Calculated properties

Q: What does B3LYP give for orthorhombic Al1 Bi1 Ga1 P1 [Pmm2]?
A: The unit cell volume is 107.1 Å³ and the number of atoms in the cell is 4.

Q: What does SCAN give for PbGa [R-3m]?
A: The unit cell volume (hexagonal axes, Z = 3) is 154.1 Å³.

Q: What does LAK give for tetragonal As1 Cu2 P1 Si2 Ti2 [P4mm]?
A: The unit cell volume is 115.6 Å³ and the number of formula units Z is 1.

Q: What does r²SCAN+U give for orthorhombic La1 O12 Ti7 [Pca2_1]?
A: The unit cell volume (Z = 4) is 940.8 Å³.

Q: What does r²SCAN+SOC give for tetragonal Ir1 Pd1 Si2 [P4/mmm]?
A: The unit cell volume is 54.28 Å³, the number of formula units Z is 1 and the volume per atom is 13.57 Å³.

Task: estimate the r2SCAN result for Rb3SrIO6 [R-3c].
Answer: unit cell volume (hexagonal axes, Z = 6) 1261 Å³ and volume per atom 19.10 Å³

Task: estimate the PBEsol result for In2AlSb3 [Cm].
Answer: unit cell volume (24 atoms) 784.5 Å³

Q: What does SevenNet-0+D3(BJ) (machine-learned potential) give for triclinic C9H9ClN2O2 [P-1]?
A: The unit cell volume is 441.7 Å³, the number of atoms in the cell is 46 and the volume per atom is 9.601 Å³.

Q: What does r2SCAN give for orthorhombic Rh1 Sn2 Sr1 [Cmcm]?
A: The unit cell volume is 412.2 Å³, the number of atoms in the cell is 16 and the volume per atom is 25.76 Å³.

Task: estimate the PBE result for cubic gadolinium dodecaboride [Fm-3m].
Answer: unit cell volume 423.3 Å³ and number of formula units Z 4

Task: estimate the r²SCAN+rVV10 result for rhombohedral Ag1 In4 Mg1 Se8 [R3m].
Answer: unit cell volume (hexagonal axes, 42 atoms) 1074 Å³

Q: What does MACE-MPA-0+D3(BJ) (machine-learned potential) give for rhombohedral ordered CdAl0.5In1.5O4 [R-3m]?
A: The unit cell volume (hexagonal axes) is 555.3 Å³ and the number of atoms in the cell is 42.

Q: What does r²SCAN+rVV10 give for tetragonal Ca1 Ga3 Zn1 [I-4m2]?
A: The unit cell volume is 187.8 Å³ and the number of atoms in the cell is 10.

Task: estimate the r2SCAN result for cubic Au3 Bi2 Sb2 Y3 [I2_13].
Answer: unit cell volume 1003 Å³ and number of formula units Z 4

Task: estimate the r²SCAN+rVV10 result for GdV2O4 [I41/amd].
Answer: unit cell volume 316.7 Å³, number of formula units Z 4 and volume per atom 11.31 Å³

Task: estimate the PBEsol result for Li2CaMg2Cd5 [P4/mmm].
Answer: unit cell volume 204.3 Å³, number of formula units Z 1 and volume per atom 20.43 Å³

Q: What does CHGNet 0.3.0 (machine-learned potential) give for tetragonal lead zirconium oxide [I4/mcm]?
A: The unit cell volume (20 atoms) is 291.3 Å³.

Task: estimate the PET-OMAD-S (machine-learned potential) result for tetragonal Nb1 Pd1 [P4/mmm].
Answer: unit cell volume (Z = 1) 31.41 Å³

Task: estimate the HSE06 result for triclinic Al1 As12 Ga3 In8 [P1].
Answer: unit cell volume (Z = 1) 635.0 Å³

Task: estimate the PBEsol result for α-lithium magnesium nitride [F-43m].
Answer: unit cell volume (Z = 4) 122.4 Å³

Task: estimate the r2SCAN result for K2NaAlH5 [Cm].
Answer: unit cell volume (72 atoms) 1070 Å³

Task: estimate the PET-OMat-S (machine-learned potential) result for monoclinic ordered Cd0.75Mg0.125Zn0.125S [Pm].
Answer: unit cell volume 400.0 Å³, number of atoms in the cell 16 and volume per atom 25.00 Å³

Task: estimate the PBEsol result for tetragonal Ge1 N4 Sn1 Zn2 [I-4].
Answer: unit cell volume 197.0 Å³ and number of formula units Z 2

Task: estimate the r2SCAN result for Pb8Si7C [R3m].
Answer: unit cell volume (hexagonal axes, 48 atoms) 1364 Å³